HfZrO4 [Pc], F on O's site next to interstitial H, an ordered alloy
functional: PBE0
complex binding energy for F_O• + Hᵢ• → (F_O-Hᵢ)•• (positive means attraction): -0.09 eV
complex binding energy for F_O• + Hᵢ′ → (F_O-Hᵢ)× (positive means attraction): 0.31 eV
complex binding energy for F_O′ + Hᵢ′ → (F_O-Hᵢ)′′ (positive means attraction): 0.78 eV

La3Cr2N6 [I4/mmm], spins alternating (100) planes
functional: MS-PBEl
remark: doubtful: a label or description may not fit the structure that was computed
largest local magnetic moment (spin contribution): 1.495 μ_B

Au₄In₂Ga [Cmcm, no. 63]
functional: r²SCAN
D(E_F): 0.33 per eV per atom

Hf₂ZrCo₂Si₃ [Cmcm, no. 63]
functional: r²SCAN
average on-site plus induced spin moment μ_s per Co: 0.72 μ_B

BaFeF₄ [Cmc2₁, no. 36]
functional: r2SCAN+U
mean Bader atomic volume of barium: 23.6 Å3
mean Bader atomic volume of iron: 9.7 Å3
mean Bader atomic volume of fluorine: 14.6 Å3

AgGaTeSe [Cc, no. 9], N at the Se position, at the allowed chemical potentials that minimize its formation energy
functional: r2SCAN+rVV10 with HSE06 band edges
E_form at the VBM (q = 0): 2.91 eV
E_form at the VBM (q = -1): 2.94 eV

Al₃SbI₆ [P2₁, no. 4]
functional: HSE06
calculated E_gap: 3.3 eV

InSe₃ [P1, no. 1]
functional: r2SCAN+rVV10
stiffness matrix element C24: -2.0 GPa
stiffness matrix element C25: 3.0 GPa
stiffness matrix element C26: 0.1 GPa
stiffness matrix element C34: -14.1 GPa
stiffness matrix element C35: 4.8 GPa
stiffness matrix element C36: -1.1 GPa

LaZnSi [I41md]
functional: r²SCAN
volume per atom: 22 Å³/atom

ScPt₁₂Sn₃ [P4/mmm, no. 123]
functional: r²SCAN
calculated electronic band gap E_g with SOC included: 0.00 eV

hexagonal V₅Si₃
functional: r²SCAN
mean-field critical temperature: 163 K
energy width of the spin-wave spectrum: 285 meV

LiBiBr4 [C2/m], (100) surface
functional: r2SCAN+D4
surface energy per unit area: 0.1 J/m2

CuCr₅Se₈ [I-4m2, no. 119], Co at the Cr position (4-fold site), 1 of 10 replaced
functional: PBEsol
substitution energy E_sub: 0.5 eV

MnIrGe [P-62m]
functional: r²SCAN
D(E_F): 0.37 per eV per atom

Rb₄La₃SbS₈ [R-3m, no. 166]
functional: r2SCAN+rVV10
m_e* (DOS): 1.4 m_0
effective DOS N_c (T = 300 K): 4.2e+19 per cm³
spacing of the two lowest CBs: 0.00 eV
effective mass of a hole (m*_h): 1.4 m_0
DOS effective mass m*_DOS (holes): 5.6 m_0
effective density of states for holes at T = 300 K: 3.4e+20 per cm³

(0001)-oriented KHf₃N₄ surface [R-3m, no. 166], slab: large
functional: r²SCAN
CO adsorption energy (r2SCAN): -0.48 eV